When AgIr$_{2}$Zn$_{3}$ in Cmmm, orthorhombic is calculated with r2SCAN, the elastic constant (C44) is 105 GPa, the elastic constant (C55) is 107 GPa and the elastic constant (C66) is 43.1 GPa.
We ran r2SCAN on Ga$_{2}$Pt$_{3}$Sn in P2$_{1}$/m, monoclinic and found that its electrons per atom (filled shells, Pt 5d) is 9.0, its band centre from the Fermi level (filled shells, Pt 5d) is -3.74 eV, its electrons per atom (filled shells, Ga 4s) is 1.2, its band centre from the Fermi level (filled shells, Ga 4s) is -7.00 eV, its electrons per atom (filled shells, Ga 4p) is 2.1 and its band centre from the Fermi level (filled shells, Ga 4p) is -4.30 eV.